First-principles data

Within r²SCAN, LaVS3 (lanthanum vanadium sulfide) (Pnma) is found to have an average La Bader charge of 1.91 e, an average V Bader charge of 1.51 e and an average S Bader charge of -1.14 e.
C14H20O2 (P-1) was studied in r2SCAN+rVV10, where its average C Bader charge equals 0.12 e, its average H Bader charge equals 0.04 e and its average O Bader charge equals -1.24 e.
HfTi2NbC4 (P2/m) was studied in r²SCAN, where its average Hf Bader charge equals 2.02 e, its average Ti Bader charge equals 1.80 e, its average Nb Bader charge equals 1.90 e and its average C Bader charge equals -1.88 e.
Within r²SCAN, the Mg-Ag-Zn compound Mg4AgZn3 (R-3m) is found to have an average Mg Bader charge of 1.55 e, an average Ag Bader charge of -1.78 e and an average Zn Bader charge of -1.47 e.
the La-Mg-Co compound LaMg3Co8 (R3m) was studied in r²SCAN, where its average La Bader charge equals 1.10 e, its average Mg Bader charge equals 1.55 e and its average Co Bader charge equals -0.72 e.
SnTaS4 (tin tantalum sulfide) (C2/m) was studied in r2SCAN+rVV10, where its average Sn Bader charge equals 1.53 e, its average Ta Bader charge equals 2.14 e and its average S Bader charge equals -0.92 e.
CuInHfS4 (copper indium hafnium sulfide) (Imma) was studied in r²SCAN, where its average Cu Bader charge equals 0.61 e, its average In Bader charge equals 1.44 e, its average Hf Bader charge equals 2.25 e and its average S Bader charge equals -1.08 e.
Within r²SCAN, the Ta-Ru compound TaRu3 (P63/mmc) is found to have an average Ta Bader charge of 1.41 e and an average Ru Bader charge of -0.47 e.